Calculated properties

At the PET-OMAD-S (machine-learned potential) level, NaCl-type SnP shows a linear CTE α_avg (300 K) of 15.92 ppm/K, a macroscopic Grüneisen parameter at room temperature of 1.982, a C_p at room temperature of 48.74 J/(mol K) and an entropy at 298.15 K of 71.82 J/(mol K).
At the r2SCAN level, Nb2CuO6 (space group C2) shows a S_vib at 50 K of 9.0 J/(mol K), a S_vib at 100 K of 36.9 J/(mol K), a S_vib at 200 K of 107.1 J/(mol K), a S_vib at 298 K of 169.2 J/(mol K), a S_vib at 600 K of 303.3 J/(mol K) and a S_vib at 1000 K of 413.1 J/(mol K).